According to r²SCAN+rVV10, AuRb5O2Se (P4/mmm) has a formation energy of -1.18 eV per atom.

According to HSE06, a neutral B interstitial in CaRh6Ge3Sb (P-6m2) (33-atom cell, from the pure elements) (remark: doubtful: it includes the strain energy of another functional's geometry) has an energy of formation of 1.02 eV.

According to r²SCAN+rVV10, hexagonal AlB2(10-11) on a cubic InP(110) substrate (remark: this method failed a lab check: work of separation) has a work of separation W_sep of 1.26 J/m^2.

At the HSE06+SOC level, holes in ZnAl2B28 (P1) shows a peak thermoelectric power factor per relaxation time at 300 K of 9.3 ×10¹⁰ W/(m K² s), a peak thermoelectric power factor per relaxation time at 600 K of 18 ×10¹⁰ W/(m K² s) and a peak thermoelectric power factor per relaxation time at 900 K of 24 ×10¹⁰ W/(m K² s).

At the MACE-MPA-0 (machine-learned potential) level, PtLaZn (P4/nmm) shows a frequency of the lowest Γ-point optical mode (negative values denote imaginary frequencies) of 60.73 cm-1.

According to HLE16, CdHe2TiF6 (Fm-3m) has an average ε∞ of 2.101, a direction-averaged n(0) of 1.450 and an optical anisotropy Δn (ne − no) of 0.000.

At the r2SCAN level, a (001)-oriented surface of Mg2Ag2SeO6 (C2/m) (half a layer of Ag termination above 3 O) shows a surface energy per unit area of 0.99 J/m^2.

According to r²SCAN with HSE06 band edges, substitutional Be on the B site in Pb2BO3Br (P321) (in the growth that favours it most) (remark: further charges may be stable) has a formation energy ΔEf with the Fermi level at the center of the bandgap of 0.35 eV.

According to HSE06, InNi5As (P4/mmm) (remark: doubtful: it includes the strain energy of another functional's geometry) has a formation energy of -0.24 eV per atom.

According to r2SCAN, a (311)-oriented surface of Ti8ON7 (Fm-3m) (ON3 termination above Ti) has an electron work function of 4.20 eV.

At the r2SCAN level, Co2Rh2SrBaAs4 (C222) shows a crystallographic density Dx of 7.128 g cm⁻³, an average nearest-neighbor distance of 2.574 Å, a lattice parameter along the a axis of 5.573 Å, a b of 12.71 Å, a unit-cell edge length c of 5.577 Å and an average nearest-neighbor distance around Sr (CN = 8) of 3.337 Å.

At the r2SCAN level, BiGa4In12P15 (P-4m2) shows a formation energy of -0.37 eV per atom.

According to r2SCAN, Al4Pd3Sr2Si (P-4m2) has an interband contribution to ε2 at 3 eV of 6.0 and an interband contribution to ε2 at 5 eV of 5.1.

At the r2SCAN level, a pair made of substitutional Sr on the La site and substitutional N on the O site in hexagonal La2O3 (remark: the host may rearrange around N_O–Sr_La(0)) shows a metastable acceptor ionization energy (0/-) of 1.05 eV.

According to LDA, substitutional Ga on the Pt site (site 1 of 3) in PdPtSi (Pm) (1 in 12) has a DOS near EF (about ±0.4 eV) of 0.181 states/eV per atom.

According to r²SCAN+DMFT at 600 K with a fixed double counting, GaFe8 (R-3) (double counting: fixed, bands: r2scan, kelvin: 600) has a smaller of the magnetic-ion shares of the valence and conduction band edge states in DMFT, taken as 0 when no gap exists or a wide band sets it of 0.00 %.

According to r²SCAN+rVV10, a bilayer with MoTeS on top of SbI3 has an areal binding energy of 12.93 meV/Å^2, an interlayer spacing of 3.528 Å and an interfacial dipole of 0.108 eV.

At the r²SCAN+rVV10 level, PaKRbCl6 (P-31c) shows a magnetization M of 0.11 μB per atom.

According to r²SCAN+rVV10 and r²SCAN, CdHgMg2Se4 (I-42m) has a position of the strongest Raman peak of 164 cm-1, a percentage of the total Raman spectral area in the strongest line of 36, a scattering efficiency of the strongest Raman-active phonon of 190 ×10⁻⁹ per cm per sr, a sum of the scattering efficiencies of all Raman lines of 540 ×10⁻⁹ per cm per sr and an average high-frequency dielectric constant ε∞ of 5.85.

According to r2SCAN, Bi4Pd2Ir (C2/m) has an electric field gradient Vzz at Pd of -4.15 ×10²¹ V/m², a (Vxx − Vyy)/Vzz at the Pd site of 0.54, an abs(CQ) for Pd of 66.2 MHz and a highest nuclear quadrupole resonance frequency of palladium of 18.9 MHz.

At the r²SCAN+SOC level, Ga3Fe5 (Cmmm) shows a spin contribution to the magnetization of 1.50 T.

According to r2SCAN, LaMg2ZnP3 (P63/mmc) has a magnetization M of 0.00 μB per atom.

According to r²SCAN+rVV10, Sb4As2Se3 (C2/m) has a Sb 5s projected DOS at the Fermi level (states/eV per Sb atom) of 0.004, a Sb 5p projected DOS at the Fermi level (states/eV per Sb atom) of 0.052, an As 4s projected DOS at the Fermi level (states/eV per As atom) of 0.006, an As 4p projected DOS at the Fermi level (states/eV per As atom) of 0.018 and a Se 4p projected DOS at the Fermi level (states/eV per Se atom) of 0.014.

At the r2SCAN level, Cr2V2Ti (Cmcm) shows a magnetization M of 0.00 μB per atom.